Simulation summary

1. F4InSc [C2/c, No. 15], p-type carriers: r²SCAN+SOC Seebeck coefficient at 300 K (doping 1e+18 per cm³) 543 μV/K, Seebeck coefficient at 300 K (doping 1e+19 per cm³) 347 μV/K, Seebeck coefficient at 300 K (doping 1e+20 per cm³) 169 μV/K, Seebeck coefficient at 300 K (doping 1e+21 per cm³) 48 μV/K
2. NaErSe2 [R-3m]: r²SCAN mean electronic permittivity 5.38
3. copper iron diselenide (CuFeSe2) [P-42m, No. 111]: r²SCAN rms displacement along one axis at 0 K (Cu) 0.052 Å, rms displacement along one axis at 0 K (Fe) 0.047 Å, rms displacement along one axis at 0 K (Se) 0.044 Å
4. vacancy-ordered double perovskite Br6K2Ru: r²SCAN density of states within about 0.2 eV of the Fermi level 0.622 states/eV per atom, spin polarisation near the Fermi level -100 %, largest spin moment on one atom 1.453 μB
5. PdAu2Zn8 [Imm2]: r²SCAN calculated band gap with spin-orbit coupling 0.00 eV
6. MnGeN2 [Pna21]: r²SCAN rms displacement along one axis at 298 K (Mn) 0.077 Å, rms displacement along one axis at 298 K (Ge) 0.059 Å, rms displacement along one axis at 298 K (N) 0.070 Å
7. O12WY6 [R-3, No. 148]: HSE06 calculated least direct gap 4.60 eV, calculated band gap with spin-orbit coupling 4.44 eV
8. C6H12N2PdS4 [P-1, No. 2], -3% biaxial strain parallel to (100), zero out-of-plane strain: r²SCAN+D3(BJ) (remark: doubtful) mean electron effective mass 5.74 electron masses
9. Ba3O18Pb3Sr2Ta4 [P-6, No. 174]: r²SCAN formation energy -2.83 eV per atom
10. Ti3Sb [Pm-3n]: r²SCAN largest atomic moment 0.59 μB, magnetisation 0.42 T, size of the spin polarisation at Fermi level 3 %, lead of parallel spins over the best other order 14.4 meV per magnetic atom
11. AuCaGe2Zn [I-4m2, No. 119]: r²SCAN unscreened plasma energy of free electrons 4.93 eV, least unscreened plasma energy over polarisations 4.51 eV, lowest plasmon 14.39 eV, sunlight absorbed by an opaque piece 47 %, daylight through a 10 nm film 31 %, width of hyperbolic range 0.00 eV
12. IrRu5V2 [Cm, No. 8]: r²SCAN states at the Fermi level 0.83 per eV per atom
13. Y4CuZn2Ga [R-3m]: r²SCAN elastic constant (C11) 123 GPa, elastic constant (C12) 45.1 GPa, elastic constant (C13) 38.6 GPa, elastic constant (C33) 125 GPa, elastic constant (C44) 34.3 GPa, elastic constant (C14) -10.1 GPa
14. Cu2PtSc [Pmmn, No. 59]: r²SCAN colour CIELAB (L*) 75, colour CIELAB (a*) 0.00, colour CIELAB (b*) -4, colour CIELAB (C*) 4
15. amorphous Nb2O5, S replacing O, average over sites: HSE06 (remark: this method missed its lab check; a learned potential made the glass) vertical level above valence band (charge -1 to 0) 3.11 eV, vertical level below conduction band (charge -1 to 0) 1.20 eV
16. Cr4F11O [P2, No. 3]: r²SCAN+U volume 11.4 Å³ per atom